Computed values

hexagonal Sm2Mn3Cu9P7 in P-6, #174 by DFT-r2SCAN -> ε2^inter(0.5 eV) 15, ε2^inter(0.75 eV) 13, ε2^inter(1 eV) 18, ε2^inter(1.25 eV) 21, ε2^inter(1.5 eV) 24, ε2^inter(2 eV) 21